DFT results

We ran PET-OMAD-S (machine-learned potential) on In2Ga2N3Sb (R3m) and found that its C44 is 23.28 GPa, its Poisson's ratio (Hill) is 0.379, its polycrystalline longitudinal sound velocity is 4.419 km s⁻¹, its transverse sound velocity v$_{t}$ of the polycrystalline aggregate is 1.950 km s⁻¹ and its elastic Debye temperature θ$_{D}$ is 255.0 K. We ran r²SCAN+rVV10 on CuC$_{5}$N$_{2}$H$_{5}$I (P$\bar{1}$) and found that its conduction-band effective mass is 3.00 m₀. When Gd$_{3}$NbO$_{7}$ (P$\bar{1}$) is calculated with r2SCAN meta-GGA, the single-crystal elastic constant C11 is 279 GPa, the single-crystal elastic constant C12 is 112 GPa, the single-crystal elastic constant C13 is 118 GPa, the single-crystal elastic constant C22 is 239 GPa, the single-crystal elastic constant C23 is 98.8 GPa and the single-crystal elastic constant C33 is 289 GPa. When Ti3NbMn4 (Pmmm) is calculated with PET-OMat-S (machine-learned potential) (remark: without LO-TO splitting), the top zone-centre optical mode is 284 cm⁻¹. When BaCaCdPAs (Cmc2$_{1}$) is calculated with r2SCAN meta-GGA, the enthalpy of formation is -1.15 eV per atom. When Ti$_{12}$PtAl$_{3}$ (P4/mmm) is calculated with r2SCAN meta-GGA, the calculated band gap is 0.00 eV. When Rb$_{2}$Po (Fm$\bar{3}$m) is calculated with r²SCAN+rVV10, the energy above hull (E$_{hull}$) is 9 meV/atom, the cohesive energy (E$_{coh}$) is 2.43 eV per atom, the ρ$_{calc}$ is 3.90 g/cm^3 and the formation enthalpy with spin-orbit coupling is -0.994 eV per atom. We ran HSE06 hybrid DFT on C$_{4}$H$_{6}$FO$_{6}$Tb (C2/m) (remark: 4f levels left out) and found that its calculated E$_{g}$ (1L) is 6.59 eV. We ran r2SCAN meta-GGA on alpha-LiSiON (at 600 K) and found that its median group velocity of heat-carrying phonons along the direction of lowest thermal conductivity is 3.1 km s⁻¹ and its median lifetime of heat-carrying phonons along the direction of lowest thermal conductivity is 5.7 ps. When CsRbPdSe$_{2}$ (C2/m) (C2/m order with 36% unlike pairs) is calculated with r2SCAN meta-GGA, the enthalpy of formation is -1.05 eV per atom. When Y$_{5}$Sc$_{3}$As$_{8}$ (R$\bar{3}$m) is calculated with r2SCAN meta-GGA, the compression modulus is 84 GPa. We ran r2SCAN meta-GGA on Ba$_{5}$SrO$_{6}$ (C2/m) and found that its Fröhlich α for holes is 5.1 and its Frohlich parameter (electron) is 2.9. We ran HSE06 hybrid DFT on InGa$_{3}$As$_{3}$Sb (P3m1) and found that its calculated min. direct gap is 0.180 eV. When C$_{12}$H$_{19}$BO$_{4}$ (P$\bar{1}$) is calculated with r²SCAN+rVV10, the electron effective mass at 8° from [101] is 6.4 m₀ and the electron effective mass at 18° from [10$\bar{1}$] is 13 m₀. When Li$_{2}$Si$_{3}$O$_{7}$ (Pbcm) (at 600 K) is calculated with r2SCAN meta-GGA, the frequency at which the normalised accumulated lattice thermal conductivity reaches 50% is 125 cm⁻¹ and the frequency at which the normalised accumulated lattice thermal conductivity reaches 90% is 548 cm⁻¹. When Ni3Sn-type Ni$_{3}$In is calculated with r2SCAN meta-GGA, the one-dimensional r.m.s. amplitude of vibration of nickel atoms at 298 K is 0.079 Å and the one-dimensional r.m.s. amplitude of vibration of indium atoms at 298 K is 0.072 Å. We ran r2SCAN meta-GGA on Ca$_{5}$In$_{2}$P$_{6}$ (Pbam) and found that its V$_{zz}$ at the In nucleus is 11.5 ×10²¹ V/m², its η$_{Q}$(In) is 0.17, its modulus of the indium nuclear quadrupole coupling e²Qq/h is 215 MHz and its highest nuclear quadrupole resonance frequency of indium is 35.7 MHz. When Cr$_{2}$GaC (R$\bar{3}$m) is calculated with r2SCAN meta-GGA, the largest site-resolved magnetic moment is 1.88 Bohr magnetons, the saturation magnetisation μ_0M_s is 0.00 T, the magnitude of the spin polarisation P at the Fermi energy is 0.00 % and the FM stabilisation energy against the most favourable competing order is -91 meV per magnetic atom. We ran r2SCAN meta-GGA on CuAl$_{2}$CrTi$_{2}$S$_{8}$ (Cm) and found that its single-crystal elastic constant C44 is 40.1 GPa, its single-crystal elastic constant C55 is 43.7 GPa, its single-crystal elastic constant C66 is 46.7 GPa, its single-crystal elastic constant C15 is -7.8 GPa, its single-crystal elastic constant C25 is 8.4 GPa and its single-crystal elastic constant C35 is 0.7 GPa. When Fe$_{6}$CoIr (P4/mmm) is calculated with r2SCAN meta-GGA, the L* (CIELAB colour) is 80, the CIE 1976 a* coordinate is -1, the b* coordinate in CIELAB colour space is 5 and the colour coordinate C* (CIELAB) is 6. We ran r²SCAN+rVV10 on the (1 0 $\bar{2}$) face of BaCaSb$_{4}$ (Pm) (Sb termination above CaSb and, on the other side, Sb termination above Sb and Ba) and found that its mean specific surface energy is 0.49 J m⁻² and its average tensile surface stress (τ$_{11}$ + τ$_{22}$)/2 is 0.8 N/m. We ran r²SCAN+rVV10 on K$_{3}$Bi$_{2}$NpTe$_{6}$ (C2/m) and found that its average volume of potassium atoms by Bader partitioning is 22.6 Å³, its average volume of bismuth atoms by Bader partitioning is 26.6 Å³, its average volume of neptunium atoms by Bader partitioning is 24.3 Å³ and its average volume of tellurium atoms by Bader partitioning is 48.9 Å³. When R-3m Y2C(10-14) on Pmc21 AlInN2(110) [wurtzite (10-10)] is calculated with r²SCAN+rVV10 with HSE06 band edges (remark: this method failed a lab check: a barrier's change between two metals on one substrate), the Schottky barrier to the conduction band is -0.00770 eV and the Schottky barrier to the valence band is 2.52 eV. We ran r²SCAN+U on In$_{2}$AlCrO$_{6}$ (R3) and found that its mean force-constant self-term for In is 276 N/m, its mean force-constant self-term for Al is 269 N/m, its mean force-constant self-term for Cr is 361 N/m and its mean force-constant self-term for O is 226 N/m. We ran r2SCAN meta-GGA on the (1 1 0) face of CrNiAs$_{2}$ (Pnnm) (0.75 As (out of As) termination above 2 Ni) and found that its work function Φ is 5.19 eV. We ran r2SCAN meta-GGA on Cu3AuPd6 (C2) (on the lattice of Cu3AuAg6) (remark: doubtful: the average over energy may be far from the value at the Fermi level itself, and can even change the other way) and found that its mean density of states in a window of roughly ±0.2 eV centred on E$_{F}$ is 0.999 states/eV per atom. When ZnCo$_{3}$Fe$_{8}$O$_{16}$ (Cm) is calculated with r²SCAN+U, the cell volume per atom is 10.6 Å³/atom. When Ca4AsBr5 (C2/m) is calculated with r²SCAN+rVV10, the shear modulus is 15.6 GPa, the elastic modulus (E) is 38.8 GPa, the Poisson's ratio (μ) is 0.25, the ρ$_{calc}$ is 3.45 g/cm^3, the incompressibility K is 24.7 GPa and the Ranganathan–Ostoja-Starzewski anisotropy index is 1.0. Experiment gives Yb2V2O7 (Fd-3m) a saturation moment per atom of 0.487 μB (pyrochlore, 4.2 K, fields up to 1.5 T). When Yb$_{2}$V$_{2}$O$_{7}$ pyrochlore is calculated with r2SCAN meta-GGA (remark: the magnetic order is undecided), the largest site-resolved magnetic moment is 0.82 Bohr magnetons, the saturation magnetisation μ_0M_s is 0.00 T and the magnitude of the spin polarisation P at the Fermi energy is 100 %. We ran r²SCAN+U on CsAgNpBr$_{5}$ (C2/c) and found that its DOS-weighted average of E − E$_{VBM}$ over occupied Np 5f states is -0.44 eV, its Br 4p orbital occupancy per atom is 5.5 and its DOS-weighted average of E − E$_{VBM}$ over occupied Br 4p states is -2.48 eV. We ran r²SCAN shifted to the HSE06 gap+SOC on Hf$_{2}$FePtBi$_{2}$ (I$\bar{4}$2d) and found that its static refractive index n(0) is 4.36, its high-frequency dielectric constant is 19.0, its refractive index at 589 nm is 5.60, its long-wavelength birefringence is 0.047, its Δn(589 nm) is 0.508 and its direct-transition absorption onset at α = 1 × 10⁴ cm⁻¹ is 0.87 eV. When NiAg$_{5}$In$_{4}$ (C2/m) (+1.2% biaxial strain in the (001) plane) is calculated with HSEsol (remark: doubtful), the strain energy is 1.963 meV/atom.